Computed values

MgAg2Te2(11-23) in #166 by r2SCAN+rVV10 -> surface formation energy 0.57 J/m^2